r2SCAN gives Pd4Pt4Ag (space group I4/mmm) a N(EF) of 1.40 per eV per atom.

r2SCAN predicts that orthorhombic BaInSi (space group Imma) has a N(EF) of 0.33 per eV per atom.

r2SCAN gives tetragonal IrPtGa₄ (space group I4₁/amd) a N(EF) of 0.43 per eV per atom.

r2SCAN predicts that tetragonal Ag₄Zn₄In (space group I4/mmm) has a N(EF) of 0.25 per eV per atom.